Simulation summary

formula, space group, functional, remark, result
layered LiMoO₂, R3̄m, AM05, -, "volume of the unit cell (hexagonal axes, Z = 3) 106.7 Å³"
Al₃SbAs₂, P3m1, r2SCAN meta-GGA, -, unit-cell volume 150.0 Å³; number of atoms in the cell 6; volume per atom 25.00 Å³
SrSb4O6Br2, I4/mmm, rVV10, -, volume of the conventional unit cell 483.5 Å³; number of formula units Z 2
BaCu₂Si, P6₃/mmc, r2SCAN meta-GGA, -, cell volume (8 atoms) 169.8 Å³
HfZr₃Mo₂Si₄, Imma, PET-OMat-S (machine-learned potential), -, cell volume V 682.6 Å³; number of formula units Z 4; volume per atom 17.07 Å³
tin, Cmcm, GFN1-xTB (tight binding), -, volume of the conventional unit cell 892.6 Å³; number of atoms in the cell 24; volume per atom 37.19 Å³
Ba₄MgZnBi₄, I222, PET-OMat-S (machine-learned potential), -, cell volume 794.8 Å³; number of formula units Z 2
La5PAs4, Immm, DFT (PBEsol), -, cell volume 562.9 Å³; number of formula units Z 2
K2CdGeS4, I-4, DFT (PBEsol), -, unit cell volume (16 atoms) 423.0 Å³; volume per atom 26.44 Å³
CaY₃In₈, R3m, MACE-MPA-0 (machine-learned potential), -, unit cell volume (hexagonal axes) 929.0 Å³; number of atoms in the cell 36
Ba₂SrSTeSe, Pm, DFT (PBEsol), -, cell volume 414.4 Å³; number of atoms in the cell 12
Pt₃Si₂, Cmcm, PET-OMat-S (machine-learned potential), -, cell volume (Z = 4) 304.6 Å³
silver metasilicate, P2₁2₁2₁, DFT (PBEsol), -, unit cell volume 316.3 Å³; number of atoms in the cell 24
Ti₂InN MAX phase, -, r2SCAN meta-GGA, -, volume of the unit cell (Z = 2) 114.8 Å³
Lu₃MgRu₂, P4/mmm, r2SCAN meta-GGA, -, volume of the unit cell (Z = 1) 125.8 Å³; volume per atom 20.97 Å³
BaAlGe₃, I4mm, DFT (PBEsol), -, volume of the unit cell (Z = 2) 226.2 Å³; volume per atom 22.62 Å³
La₅Ni₂Si₃, Pm, r2SCAN meta-GGA, -, cell volume V (40 atoms) 986.4 Å³
TaMoO₄, P2₁/c, MACE-MPA-0 (machine-learned potential), doubtful: it relaxed to a cell whose proportions differ from the given one's by over 8%, conventional cell volume (12 atoms) 149.5 Å³
Pt₅CdSi, P4/mmm, r2SCAN+rVV10+SOC, -, unit cell volume (7 atoms) 109.5 Å³; volume per atom 15.65 Å³
Rb₅TlSe₄, P2₁/m, r2SCAN+rVV10, -, unit-cell volume (Z = 2) 735.4 Å³; volume per atom 36.77 Å³
Cd2Sn2PSb3, C2, TM, -, volume of the unit cell (16 atoms) 504.5 Å³
HfTiSnPtSe₈, P2/m, HSE06+D3(BJ), -, cell volume V 268.0 Å³; number of atoms in the cell 12
LiCa₄YMg₂S₈, C2/m, r2SCAN meta-GGA, -, unit cell volume (32 atoms) 674.2 Å³
PdIn₂, Fm3̄m, DFT-LDA, -, unit cell volume 249.5 Å³; number of atoms in the cell 12; volume per atom 20.79 Å³